[HSE06] ordered Cd0.25Zn0.75Te (P-43m), In substitutional on Cd (InCd): transition level above valence band (+1/0) = 2.02 eV, transition level below conduction band (+1/0) = 0.02 eV
[r2SCAN] amorphous Si3N4, B on Si's site, mean over sites (remark: the same calculation in HSE06 failed its lab check in oxides; a learned potential made the glass): transition level above valence band (0/-1) = 0.30 eV
[r2SCAN with HSE06 band edges] CdBe2Se3 (Fdd2), Se interstitial (Se_i): transition level above valence band (+2/+1) = 0.30 eV, transition level below conduction band (+2/+1) = 3.04 eV, transition level above valence band (+1/0) = 0.58 eV, transition level below conduction band (+1/0) = 2.76 eV, transition level above valence band (0/-2) = 2.46 eV, transition level below conduction band (0/-2) = 0.88 eV
[HSE06] cinnabar mercury(II) telluride, Sb substitutional on Te (SbTe): transition level above valence band (+1/-1) = 0.24 eV, transition level below conduction band (+1/-1) = 0.71 eV
[r2SCAN+rVV10 with HSE06 band edges] InSbS3 (Pnma), S-on-In antisite defect (SIn): transition level above valence band (+1/0) = 1.40 eV, transition level below conduction band (+1/0) = 0.74 eV, transition level above valence band (0/-1) = 1.42 eV, transition level below conduction band (0/-1) = 0.72 eV
[r2SCAN with HSE06 band edges] Ga4SnS7 (Pc), Mg on Ga's site, site 2a at 0.5 0.07 0.0: transition level above valence band (0/-1) = 0.81 eV, transition level below conduction band (0/-1) = 2.44 eV
[DD-RSH-CAM] MgHgCd2S4 (I-42m), vacant S site (VS): transition level above valence band (+2/0) = 1.65 eV, transition level below conduction band (+2/0) = 1.14 eV
[r2SCAN with HSE06 band edges] MgGa2SiN4 (I-42m), interstitial H: transition level above valence band (+1/-1) = 3.15 eV, transition level below conduction band (+1/-1) = 1.04 eV
[HSE06] Ba3Al4O9 (P-1), O interstitial (O_i) (remark: further charges may be stable): transition level above valence band (0/-2) = 2.71 eV, transition level below conduction band (0/-2) = 2.71 eV
[r2SCAN] amorphous TiO2, Mn on Ti's site, mean over sites (remark: the same calculation in HSE06 failed its lab check; a learned potential made the glass): transition level above valence band (+1/0) = 0.67 eV, transition level above valence band (0/-1) = 1.86 eV, transition level above valence band (-1/-2) = 2.50 eV, transition level above valence band (+1/-1) = 1.26 eV
[HSE06] T2-MgAl2C2, Al interstitial (Al_i) (remark: further charges may be stable): transition level above valence band (+3/+2) = 1.32 eV, transition level below conduction band (+3/+2) = 1.17 eV, transition level above valence band (+2/+1) = 1.84 eV, transition level below conduction band (+2/+1) = 0.65 eV, transition level above valence band (+1/0) = 2.48 eV, transition level below conduction band (+1/0) = 0.01 eV
[DD-RSH-CAM] lithium scandium oxide (I41/amd), Li interstitial (Li_i) (remark: further charges may be stable): transition level above valence band (+1/0) = 7.06 eV, transition level below conduction band (+1/0) = 0.40 eV
[HSE06] calcium metagermanate (P-1), Li substitutional on Ca (LiCa), Wyckoff site 2i, x = 0.28, y = 0.89, z = 0.87: transition level above valence band (+1/0) = 1.10 eV, transition level below conduction band (+1/0) = 4.13 eV, transition level above valence band (0/-1) = 1.10 eV, transition level below conduction band (0/-1) = 4.12 eV
[r2SCAN] 4H-SiC (P63mc), B on Si's site next to interstitial C: transition level above valence band (+1/0) = 1.38 eV, transition level above valence band (0/-1) = 2.33 eV
[HSE06] monoclinic gallium sesquioxide, N substitutional on O next to a Be substitutional on Ga (NO–BeGa): transition level above valence band (-1/-2) = 3.32 eV, transition level below conduction band (-1/-2) = 0.86 eV
[r2SCAN+rVV10 with HSE06 band edges] ordered CdSe0.25S0.75 (Pmn21), Se interstitial (Se_i): transition level above valence band (+2/+1) = 0.26 eV, transition level below conduction band (+2/+1) = 1.78 eV, transition level above valence band (+1/0) = 0.61 eV, transition level below conduction band (+1/0) = 1.43 eV